Within PBE0, Ge on the Y site (Ge_{Y}) in bixbyite yttrium(III) oxide is found to have a metastable (+1/0) level relative to the valence band maximum of 4.63 eV and a metastable (0/-1) level relative to the valence band maximum of 3.44 eV.
Pd₁₅Se₃₂Tc (space group P1̄) was studied in DFT (r2SCAN), where its K0 equals 55 GPa.
Within DFT (r2SCAN), Al₂F₁₂Pb₃ (space group P2₁/c) is found to have a number of electrons in occupied 2p states per F atom of 5.7 and a centre of gravity of the occupied F 2p states with respect to the top of the valence band of -2.72 eV.
Within DFT (r2SCAN), Bi₂ClDyO₄ (space group P4/mmm) is found to have a ⟨ħω_LO⟩ of 47 meV.
BaCa₂Zn (space group Cmcm) was studied in DFT (r2SCAN), where its modulus of the calcium nuclear quadrupole coupling e²Qq/h equals 0.820 MHz, its highest nuclear quadrupole resonance frequency of calcium equals 0.158 MHz, its zinc electric field gradient (Vzz) equals 3.04 ×10²¹ V/m², its zinc electric field gradient (EFG) asymmetry parameter equals 0.71, its modulus of the zinc nuclear quadrupole coupling e²Qq/h equals 8.97 MHz and its highest nuclear quadrupole resonance frequency of zinc equals 2.49 MHz.
BaFe₂O₈P₂ (space group P1) (at 300 kelvin) was studied in r2SCAN+U, where its median group velocity of heat-carrying phonons along the direction of lowest thermal conductivity equals 1.7 km s⁻¹ and its median relaxation time of heat-carrying phonons along the lowest-κ direction equals 7.7 ps.
ScSe₈Y₆ (space group Fm3̄m) was studied in r2SCAN+rVV10, where its g(EF) equals 0.40 per eV per atom.
Fe₄O₉P₂ (space group P2₁/c) was studied in r2SCAN+U shifted to the HSE06 gap, where its direct absorption edge (α = 1 μm⁻¹) equals 3.95 eV, its calculated energy difference ΔE (absorption onset minus band gap) equals 0.77 eV, its direct absorption edge (α = 10 μm⁻¹) equals 5.69 eV, its linear absorption coefficient (direct transitions, 589 nm) equals 0.00 per μm and its ideal solar cell efficiency for a 0.5 μm thick absorber with direct absorption only equals 0.3 %.
Ag₂F₇Ti (space group C2/c) was studied in r2SCAN shifted to the HSE06 gap, where its calculated energy difference ΔE (absorption onset minus band gap) equals 0.08 eV and its direct absorption edge (α = 10 μm⁻¹) equals 1.02 eV.
Within DFT-PBEsol, SrPbCr2O8 (space group I-4m2) (remark: doubtful) is found to have a CBM effective mass of 1.86 mₑ.
Rb2InGaBr6 (space group Fm-3m) was studied in r2SCAN+rVV10, where its rubidium electric field gradient (Vzz) equals 0.00 ×10²¹ V/m², its indium electric field gradient (Vzz) equals 0.00 ×10²¹ V/m², its gallium electric field gradient (Vzz) equals 0.00 ×10²¹ V/m², its bromine electric field gradient (Vzz) equals 28.0 ×10²¹ V/m², its bromine electric field gradient (EFG) asymmetry parameter equals 0.00 and its modulus of the bromine nuclear quadrupole coupling e²Qq/h equals 209 MHz.
In₀.₅Al₀.₁₈₇₅Ga₀.₃₁₂₅As/In₀.₇₅Ga₀.₂₅As₀.₁₂₅P₀.₈₇₅ (substrate: InP(001)) was studied in HSE06 + SOC, where its conduction band offset ΔEc (positive if lower in In₀.₅Al₀.₁₈₇₅Ga₀.₃₁₂₅As) equals 0.0954 eV, its valence band offset ΔEv (positive if lower in In₀.₇₅Ga₀.₂₅As₀.₁₂₅P₀.₈₇₅) equals 0.204 eV, its calculated band gap of In₀.₅Al₀.₁₈₇₅Ga₀.₃₁₂₅As equals 0.931 eV and its calculated band gap of In₀.₇₅Ga₀.₂₅As₀.₁₂₅P₀.₈₇₅ equals 1.23 eV.
ordered Cs₀.₄Na₀.₆Cl (space group Immm) was studied in r2SCAN+rVV10, where its CBM effective mass equals 0.59 mₑ.
Within TM, Mg2AgGaTe4 (space group I-42m) (+3% uniaxial strain along [001]) is found to have a calculated energy gap of 1.58 eV.
C₂₈H₃₂N₂O₄S₄ (space group P1̄) was studied in r2SCAN+rVV10, where its distance between the nearest carbon and hydrogen atoms equals 1.08 angstrom, its shortest C–C distance equals 1.39 angstrom, its distance between the nearest oxygen and sulfur atoms equals 1.44 angstrom, its distance between the nearest carbon and nitrogen atoms equals 1.46 angstrom and its distance between the nearest carbon and sulfur atoms equals 1.75 angstrom.
A neutral Si-site vacancy (V_{Si}) in FeB-type titanium monosilicide (under silicon-rich conditions) was studied in DFT (r2SCAN), where its defect formation energy without geometry optimisation equals 3.00 eV.
Within r2SCAN + SOC, MnCo10B3 (space group Fm-3m) is found to have a mL(Mn) with spins along the a direction of 0.013 μB.
Within DFT (r2SCAN), La3Al5O12 (space group Ia-3d) (remark: with most of the surface rearranged) is found to have a particle elongation (Gibbs–Wulff construction) of 1, a flatness of the equilibrium crystal shape of 1, a Wulff area ratio A_{hkl}/A_total for the dominant form of 90 %, a mean specific surface energy of the Wulff polyhedron of 1.22 J m⁻², an energy of formation of a 5 nm nanocrystal of -3.353 eV/atom and a sphericity Ψ of the equilibrium particle shape of 0.926.
Within DFT (r2SCAN), GeIn₂Li₂S₆ (space group Cc) is found to have a distance between the nearest germanium and sulfur atoms of 2.19 angstrom, a distance between the nearest indium and sulfur atoms of 2.48 angstrom and a distance between the nearest lithium and sulfur atoms of 2.51 angstrom.
Within DFT (r2SCAN), CsS₂Tb (space group P6₃/mmc) is found to have an E_f of -2.15 eV/atom.
Within r2SCAN+rVV10, SrMg₂Bi₂ (101̄1)/CaMg₂Sb₂ (101̄1) is found to have a work of separation W_sep of 1.08 J m⁻², a shortest nearest-neighbour distance across the interface of 2.84 angstrom and an interface dipole barrier of -0.153 eV.
Within DFT (r2SCAN), pyrite-type rhodium diselenide is found to have an ωp of 4.01 eV, a Fermi velocity vF (rms) of 4.02 ×10⁵ m/s and a figure of merit ρ0λ of 12.9 ×10⁻¹⁶ Ω m².
Al₃As₅BGa (space group R3m) (under biaxial strain of -0.75% in the (0001) plane) was studied in PET-OMat-S (machine-learned potential), where its minimum optical phonon frequency ω_min at the Γ point (imaginary modes negative) equals 48.16 1/cm.
The (001) surface of CuMoO4-III (space group P-1) (ending in O over O and Mo) was studied in DFT (r2SCAN), where its O surface-atom displacement along the outward normal, referenced to the slab center equals 0.79 angstrom.